First-principles data

When Bi4GeSe7 [P-3m1, no. 164] is calculated with rev-vdW-DF2, the magnetic moment is 0.00 μB/formula unit.
When SrTa2V2O11 [R-3m, no. 166] is calculated with PBE+U, the total spin moment is 0.00 μB/formula unit.
When Cu2CdMnS4 [I-42m, no. 121] is calculated with DFT-r2SCAN, the magnetic moment is 3.00 μB per formula unit.
We ran DFT-PBE on Sb2O3 [Pmn21, no. 31] and found that its net magnetic moment is 0.00 μB per formula unit.
When FeCo3Ni2 [P-62m, no. 189] is calculated with DFT-r2SCAN, the total magnetic moment is 9.34 μB/formula unit.
When ZrNbMn2Ge2 [P4mm, no. 99] is calculated with v2-sregTM (remark: another spin order may be lower), the net magnetic moment is 4.27 μB per formula unit.
We ran r2SCAN0 on Pd8Pt7WF48 [R-3, no. 148] (remark: the magnetic order is undecided) and found that its total spin moment per formula unit is 14.00 μB.
When PdNiF6 [R-3, no. 148] is calculated with DFT-HSE06, the magnetic moment is 2.0 μB/formula unit.
When La2RhO4 [Cmce] is calculated with DFT-r2SCAN (remark: the magnetic order is undecided), the net magnetic moment is 1.00 μB per formula unit.
When GdMnRuPb2 [I-4m2, no. 119] is calculated with SOGGA11 (remark: another spin order may be lower), the net moment per formula unit is 3.84 μB.
We ran DFT-HSE06 on ZnIrF6 [R-3] and found that its total magnetic moment is 1.00 μB/formula unit.
We ran r2SCAN+rVV10 on Ti(PO4)F [C2/c, no. 15] and found that its total spin moment per formula unit is 0.00 μB.
We ran r2SCAN+rVV10 on RbLiUSe3 [Cmcm, no. 63] and found that its magnetic moment is 0.00 μB per formula unit.
We ran DFT-r2SCAN on NbNi3 [Pmmn, no. 59] and found that its magnetic moment per formula unit is 0.00 μB.
When (NO)(PF6) [Cm, no. 8] is calculated with HSE06+D3, the net magnetic moment per f.u. is 0.00 μ_B.
We ran DFT-r2SCAN on KNdGeS4 [P21] (remark: 4f moments left out) and found that its total magnetic moment is 0.00 μB per formula unit.
When Mg3CoFe8O16 [I-42d, no. 122] is calculated with r2SCAN+U, the net magnetic moment per f.u. is 37.00 μ_B.
When Sr2Ag3RuO6 [C2/m] is calculated with DFT-r2SCAN, the total spin moment is 0.00 μB per formula unit.
When MnSnPb [Ima2, no. 46] is calculated with DFT-r2SCAN (remark: another spin order may be lower), the total magnetic moment is 3.23 μB/formula unit.
We ran DFT-r2SCAN on HfFe4Co [F-43m] and found that its magnetic moment is 10.9 μB/formula unit.
We ran DFT-PBE on ZrAgHg2 [P4/mmm, no. 123] and found that its magnetic moment is 0.00 μB/formula unit.
When CaBe2N2 [I4/mcm, no. 140] is calculated with DFT-HSE06, the magnetic moment is 0.00 μB/formula unit.
When NaAgBaMnV2O8 [P3m1, no. 156] is calculated with DFT-PBEsol (remark: another spin order may be lower), the total spin moment per formula unit is 5.00 μB.
We ran r2SCAN+rVV10 on PbBi2TeSe3 [P21/m, no. 11] and found that its total magnetic moment is 0.00 μB per formula unit.
When Ba2NpTaO6 [C2/m, no. 12] is calculated with r2SCAN+U, the magnetic moment is 0.00 μB/formula unit.
When PdNb2Se5 [C2/m] is calculated with r2SCAN+rVV10, the magnetic moment is 0.00 μB/formula unit.
We ran DFT-PBEsol on double perovskite Sr2AlNbO6 and found that its total magnetic moment is 0.00 μB per formula unit.
We ran DFT-r2SCAN on Li4UO5 [I4/m] and found that its magnetic moment is 0.00 μB/formula unit.
We ran r2SCAN+D4 on LiBi3O4I2 [Amm2] and found that its total magnetic moment is 0.00 μB per formula unit.
We ran r2SCAN+rVV10 on GaAl(H2S)BrCl5·H2O [P1, no. 1] and found that its total magnetic moment per formula unit is 0.00 μB.
We ran DFT-r2SCAN on ScMgAu4 [P4/mmm] and found that its total spin moment is 0.00 μB per formula unit.
When MnCoNiCd [F-43m, no. 216] is calculated with DFT-r2SCAN (remark: another spin order may be lower), the magnetic moment per formula unit is 5.52 μB.